Simulation summary

Task: estimate the optB88-vdW result for TaCl3 (space group C2/m).
Answer: total magnetic moment per atom 0.0 μB/atom

Task: estimate the GGA-PBEsol result for MgSe (space group R3m) (remark: doubtful: two programs disagree under PBEsol).
Answer: frequency of the lowest Γ-point optical mode (negative values denote imaginary frequencies) 47.43 cm⁻¹